DFT results

Calculations on MoSeTe [No. 187] with rev-vdW-DF2 yield a unit cell volume (6 atoms) of 136.8 Å³ and a volume per atom of 22.80 Å³. Calculations on Zr15V2W31O128 [No. 146] with DFT-r2SCAN yield a cell volume (hexagonal axes) of 9266 Å³ and a number of formula units Z of 3. With DFT-r2SCAN, we obtain for BaMgGa2Al [I-4m2] a conventional cell volume (10 atoms) of 238.9 Å³ and a volume per atom of 23.89 Å³. Calculations on scheelite-type ScVO4 [No. 88] with DFT-r2SCAN yield a cell volume V (24 atoms) of 249.8 Å³ and a volume per atom of 10.41 Å³. With PET-MAD-S 1.6+D3(BJ) (machine-learned potential), we obtain for AlB4N5 [No. 119] a volume of the conventional unit cell of 132.5 Å³ and a number of formula units Z of 2. With r2SCAN+rVV10, we obtain for InAs [No. 129] a conventional cell volume (Z = 2) of 97.05 Å³ and a volume per atom of 24.26 Å³. Calculations on Pd3CuGa2 [P4/mmm] with DFT-PBEsol yield a conventional cell volume (6 atoms) of 82.86 Å³ and a volume per atom of 13.81 Å³. Calculations on Al2CTe [I-42d] with DFT-r2SCAN yield a unit cell volume of 298.3 Å³ and a number of formula units Z of 4. With PET-OMat-S (machine-learned potential), we obtain for Co2CrGaO6 [No. 146] a unit-cell volume (hexagonal axes) of 281.5 Å³ and a number of formula units Z of 3. With DFT-PBEsol, we obtain for ordered Ta0.5Nb0.5Si0.75Ge0.25 [No. 6] a conventional cell volume of 127.1 Å³ and a number of atoms in the cell of 8. With EAM (force field), we obtain for Co2Pt2Ni [No. 44] a unit cell volume of 124.9 Å³ and a number of atoms in the cell of 10. Calculations on Ag2Hg2GeO5 [No. 5] with r2SCAN+rVV10 yield a unit-cell volume of 602.8 Å³, a number of formula units Z of 4 and a volume per atom of 15.07 Å³. Calculations on Si3H6S [No. 1] with r2SCAN+rVV10 yield a unit-cell volume of 152.8 Å³ and a number of atoms in the cell of 10. Calculations on TaNbP2 [No. 44] with DFT-PBEsol yield a unit cell volume of 124.2 Å³ and a number of formula units Z of 2. Calculations on Ge3SiO8 [No. 25] with DFT-PBE yield a volume of the unit cell of 223.5 Å³ and a number of formula units Z of 2. Calculations on YScN2 [No. 12] with DFT-PBE yield a volume of the conventional unit cell (16 atoms) of 211.6 Å³.